Formula & Space group & Functional & Result \\
\hline
Sr$_2$BiIrO$_6$ & C2/m & DFT-r2SCAN & V/N 14.3 Å³/atom \\
interface of Si$_{0.34375}$Ge$_{0.53125}$Sn$_{0.125}$ with Ge, pseudomorphic on Ge(110) & - & HSE06 + SOC & conduction band offset (Ge relative to Si$_{0.34375}$Ge$_{0.53125}$Sn$_{0.125}$) 0.057 eV; valence band offset (Si$_{0.34375}$Ge$_{0.53125}$Sn$_{0.125}$ relative to Ge) -0.095 eV; computed E$_g$(Si$_{0.34375}$Ge$_{0.53125}$Sn$_{0.125}$) 0.754 eV; computed E$_g$(Ge) 0.716 eV \\